r2SCAN gives Ba₂AlSbO₆ (Fm3̄m) (at T = 300 K) a lattice component of thermal conductivity (κl) of 9.4 W/mK, a κ_lat without phonon-isotope scattering of 9.4 W/mK, a lattice contribution to the thermal conductivity with 100 nm grains of 5.7 W/mK, a lattice contribution to the thermal diffusivity of 3.6 mm²/s, a constant-volume heat capacity of 2.61 MJ/(m³ K) and a heat-capacity-weighted mean anharmonic linewidth relative to frequency (%) of 2.0.
r2SCAN predicts that CsNbO₃ (P2₁/c) (at T = 600 K) has a lattice thermal conductivity along the a axis of 1.0 W/mK, a κL,b of 0.50 W/mK and a lattice thermal conductivity along [001] of 0.46 W/mK.
r²SCAN+rVV10 predicts that orthorhombic SiP₂ (Pnma) (at T = 300 K) has a lattice component of thermal conductivity (κl) of 40 W/mK, a κ_lat without phonon-isotope scattering of 40 W/mK, a lattice contribution to the thermal conductivity with 100 nm grains of 16 W/mK, a lattice contribution to the thermal diffusivity of 24 mm²/s, a constant-volume heat capacity of 1.63 MJ/(m³ K) and a heat-capacity-weighted mean anharmonic linewidth relative to frequency (%) of 0.33.
r²SCAN+U predicts that CrVO4-type TiPO₄ (at T = 600 K) has a lattice component of thermal conductivity (κl) of 8.3 W/mK, a κ_lat without phonon-isotope scattering of 8.4 W/mK, a lattice contribution to the thermal conductivity with 100 nm grains of 6.4 W/mK, a lattice contribution to the thermal diffusivity of 2.6 mm²/s, a constant-volume heat capacity of 3.17 MJ/(m³ K) and a heat-capacity-weighted mean anharmonic linewidth relative to frequency (%) of 2.4.
r2SCAN predicts that 10H-SiC (P3m1) (at 300 K) has a lattice component of thermal conductivity (κl) of 350 W/mK, a κ_lat without phonon-isotope scattering of 390 W/mK, a lattice contribution to the thermal conductivity with 100 nm grains of 84 W/mK, a lattice contribution to the thermal diffusivity of 160 mm²/s, a constant-volume heat capacity of 2.14 MJ/(m³ K) and a heat-capacity-weighted mean anharmonic linewidth relative to frequency (%) of 0.13. In experiments on SiC (α, P63mc), the thermal conductivity is 490 W/(m K) (300 K).
r2SCAN predicts that CaPO₃ (P2₁/c) (at T = 600 K) has a lattice thermal conductivity along the a axis of 2.7 W/mK, a κL,b of 1.4 W/mK and a lattice thermal conductivity along [001] of 2.2 W/mK.
r2SCAN predicts that Ag₂InAlO₄ (P3̄m1) (at T = 600 K) has a lattice component of thermal conductivity (κl) of 6.8 W/mK, a κ_lat without phonon-isotope scattering of 6.9 W/mK, a lattice contribution to the thermal conductivity with 100 nm grains of 5.3 W/mK, a lattice contribution to the thermal diffusivity of 2.3 mm²/s, a constant-volume heat capacity of 3.03 MJ/(m³ K) and a heat-capacity-weighted mean anharmonic linewidth relative to frequency (%) of 5.0.
r2SCAN gives ScGaTeO6 (P-31c) (at 300 K) a lattice component of thermal conductivity (κl) of 11 W/mK, a κ_lat without phonon-isotope scattering of 11 W/mK, a lattice contribution to the thermal conductivity with 100 nm grains of 6.7 W/mK, a lattice contribution to the thermal diffusivity of 4.2 mm²/s, a constant-volume heat capacity of 2.69 MJ/(m³ K) and a heat-capacity-weighted mean anharmonic linewidth relative to frequency (%) of 1.2.
r2SCAN predicts that MgCr2SnSe6 (R3) (at 600 K) has a lattice thermal conductivity along the a axis of 2.1 W/mK, a κL,b of 2.1 W/mK and a lattice thermal conductivity along [001] of 2.5 W/mK.
r²SCAN+U gives Cs₂V₄O₉ (P4₂/m) (at T = 300 K) a lattice thermal conductivity along the a axis of 1.8 W/mK, a κL,b of 1.8 W/mK and a lattice thermal conductivity along [001] of 0.67 W/mK.
r2SCAN predicts that RbCuO₂ (Cmcm) (at T = 300 K) has a lattice component of thermal conductivity (κl) of 5.3 W/mK, a κ_lat without phonon-isotope scattering of 5.4 W/mK, a lattice contribution to the thermal conductivity with 100 nm grains of 4.6 W/mK, a lattice contribution to the thermal diffusivity of 3.1 mm²/s, a constant-volume heat capacity of 1.71 MJ/(m³ K) and a heat-capacity-weighted mean anharmonic linewidth relative to frequency (%) of 3.2.
r²SCAN+U+rVV10 predicts that CdCl2-type CoCl₂ (R3̄m) (at T = 300 K) has a lattice thermal conductivity along the a axis of 8.2 W/mK, a κL,b of 8.2 W/mK and a lattice thermal conductivity along [001] of 1.3 W/mK.
r2SCAN gives Li₄MoO₅ (P1̄) (at T = 300 K) a lattice thermal conductivity along the a axis of 3.0 W/mK, a κL,b of 2.5 W/mK and a lattice thermal conductivity along [001] of 2.5 W/mK.
r²SCAN+rVV10 predicts that Ga₄BiAs₃ (Amm2) (at T = 300 K) (remark: metallic, and in good metals electrons carry most of the heat; the lattice part leaves out scattering by electrons, so may be too high) has a lattice component of thermal conductivity (κl) of 14 W/mK, a κ_lat without phonon-isotope scattering of 14 W/mK, a lattice contribution to the thermal conductivity with 100 nm grains of 7.3 W/mK, a lattice contribution to the thermal diffusivity of 8.8 mm²/s, a constant-volume heat capacity of 1.58 MJ/(m³ K) and a heat-capacity-weighted mean anharmonic linewidth relative to frequency (%) of 0.65.
r2SCAN gives Gd₂Si₂O₇ (P2₁/c) (at T = 300 K) a lattice component of thermal conductivity (κl) of 2.9 W/mK, a κ_lat without phonon-isotope scattering of 2.9 W/mK, a lattice contribution to the thermal conductivity with 100 nm grains of 2.3 W/mK, a lattice contribution to the thermal diffusivity of 1.2 mm²/s, a constant-volume heat capacity of 2.40 MJ/(m³ K) and a heat-capacity-weighted mean anharmonic linewidth relative to frequency (%) of 1.8.
r²SCAN+rVV10 gives K₃InP₂ (Ibam) (at T = 300 K) a lattice thermal conductivity along the a axis of 1.1 W/mK, a κL,b of 1.1 W/mK and a lattice thermal conductivity along [001] of 1.3 W/mK.
r²SCAN+rVV10 predicts that I-Cu₂WS₄ (I4̄2m) (at T = 600 K) has a lattice component of thermal conductivity (κl) of 3.2 W/mK, a κ_lat without phonon-isotope scattering of 3.2 W/mK, a lattice contribution to the thermal conductivity with 100 nm grains of 2.4 W/mK, a lattice contribution to the thermal diffusivity of 1.7 mm²/s, a constant-volume heat capacity of 1.91 MJ/(m³ K) and a heat-capacity-weighted mean anharmonic linewidth relative to frequency (%) of 4.0.
r2SCAN gives AgH₃C₅O₃S (P1̄) (at T = 300 K) a lattice thermal conductivity along [001] of 1.2 W/mK.
r²SCAN+rVV10 gives TeSe (P1) (at T = 300 K) a lattice component of thermal conductivity (κl) of 1.6 W/mK, a κ_lat without phonon-isotope scattering of 1.6 W/mK, a lattice contribution to the thermal conductivity with 100 nm grains of 1.2 W/mK, a lattice contribution to the thermal diffusivity of 1.2 mm²/s, a constant-volume heat capacity of 1.34 MJ/(m³ K) and a heat-capacity-weighted mean anharmonic linewidth relative to frequency (%) of 2.4.
r²SCAN+rVV10 predicts that RbNdS2 (R-3m) (at 600 K) has a lattice thermal conductivity along the a axis of 2.0 W/mK, a κL,b of 2.0 W/mK and a lattice thermal conductivity along [001] of 1.3 W/mK.
r2SCAN gives La₃(TeO₆)(BO₃) (P6₃) (at T = 300 K) a lattice thermal conductivity along the a axis of 2.3 W/mK, a κL,b of 2.3 W/mK and a lattice thermal conductivity along [001] of 3.2 W/mK.
r²SCAN+rVV10 gives Sr₂CaS₃ (Immm) (at T = 300 K) a lattice thermal conductivity along the a axis of 10 W/mK, a κL,b of 9.7 W/mK and a lattice thermal conductivity along [001] of 7.9 W/mK.
r2SCAN predicts that CdZn₄Se₄S (Imm2) (at T = 300 K) has a lattice thermal conductivity along the a axis of 11 W/mK, a κL,b of 8.2 W/mK and a lattice thermal conductivity along [001] of 9.3 W/mK.
r²SCAN+U predicts that FeIn₂AlO₆ (R3) (at T = 600 K) has a lattice thermal conductivity along the a axis of 5.0 W/mK, a κL,b of 5.0 W/mK and a lattice thermal conductivity along [001] of 5.0 W/mK.